{"formula": "La2S5Sn", "sg": "No. 55", "case": "T = 300 K", "xc": "r2SCAN", "force from third-order IFCs as % of that from second-order IFCs at classical thermal displacements": 17, "four-phonon percentage of the total scattering rate of heat-carrying phonons": 9, "percent of lattice heat conduction due to interband phonon tunneling": 9}
{"formula": "OPb2Zr6", "sg": "No. 128", "xc": "r2SCAN", "interband part of Im ε(ω) at a photon energy of 3 eV": 15, "interband part of Im ε(ω) at a photon energy of 5 eV": 13}
{"formula": "CuTi2O2(PO4)2", "sg": "P21/c", "case": "(100) surface, ending in half a plane of Cu over O", "xc": "r2SCAN", "shift of the outer Cu atoms toward the vacuum, relative to the slab midplane [Å]": -0.71}
{"formula": "Bi2BrO4Tb", "sg": "No. 123", "xc": "r2SCAN", "second-order elastic constant C11 [GPa]": 174, "second-order elastic constant C12 [GPa]": 91.7, "second-order elastic constant C13 [GPa]": 32.6, "second-order elastic constant C33 [GPa]": 83.6, "second-order elastic constant C44 [GPa]": 26.5, "second-order elastic constant C66 [GPa]": 87.2}
{"formula": "BaCaGe6Ir2", "sg": "No. 38", "case": "12 GPa", "xc": "PBEsol", "lowest zone-centre optic mode frequency (negative when imaginary) [cm-1]": 78.33}
{"formula": "AgAl3Ca2Ga4", "sg": "No. 115", "xc": "r2SCAN", "⟨V_Bader⟩(Ca) [Å^3]": 14.8, "⟨V_Bader⟩(Ag) [Å^3]": 23.1, "⟨V_Bader⟩(Ga) [Å^3]": 26.9, "⟨V_Bader⟩(Al) [Å^3]": 13.6}
{"formula": "GaLi4S6SbSe2Zn2", "sg": "No. 5", "xc": "r2SCAN", "volume [Å3/atom]": 21.6}
{"formula": "GeNa2O3", "sg": "No. 36", "xc": "r2SCAN", "remark": "without LO-TO splitting", "highest phonon wavenumber at q = 0 (without LO–TO splitting) [cm-1]": 803}